Calculated properties

At the HSE06 level, Ga2TeSe (Ima2) shows a conventional cell volume of 416.4 Å³, a number of atoms in the cell of 16 and a volume per atom of 26.02 Å³.
According to r2SCAN, Al2In3Zr3 (P-62m) has a cell volume V of 167.8 Å³ and a number of formula units Z of 1.
At the PBEsol level, NdVO3 (Pm-3m) shows a cell volume (5 atoms) of 55.06 Å³.
At the MACE-MPA-0 (machine-learned potential) level, cubic antiperovskite OSiSr3 (Pm-3m) shows a unit cell volume (5 atoms) of 128.5 Å³.
According to r2SCAN, AgAuInSc (F-43m) has a cell volume V of 304.8 Å³, a number of atoms in the cell of 16 and a volume per atom of 19.05 Å³.
At the HSE06 level, Nb2Ru (P4/mmm) shows a conventional cell volume of 97.71 Å³ and a number of atoms in the cell of 6.
According to PBEsol, CuOSc2 (R3m) has a cell volume V (hexagonal axes) of 170.3 Å³, a number of formula units Z of 3 and a volume per atom of 14.19 Å³.
At the PET-OMat-S (machine-learned potential) level, Ba4CoNi3Ga8 (Cm) shows a cell volume V (32 atoms) of 720.3 Å³ and a volume per atom of 22.51 Å³.
According to r2SCAN, Hf2Te3 (R-3) has a cell volume V (hexagonal axes) of 843.0 Å³ and a number of atoms in the cell of 30.
At the PBEsol level, alpha-Ga4GeO8 shows a unit cell volume (26 atoms) of 284.7 Å³.
At the LDA level, Ag4In (C2/m) shows a cell volume V (Z = 2) of 170.0 Å³.
According to r2SCAN, NaAlGeO4 (Pna21) has a unit cell volume of 385.8 Å³ and a number of atoms in the cell of 28.